DFT results

Ti3C2Sb (space group P-3m1)
functional: DFT (r2SCAN)
net magnetization: 0.00 Bohr magnetons per atom

Fe2MnPt (space group Fm-3m)
functional: PBEsol+SOC
net magnetization: 2.33 Bohr magnetons per atom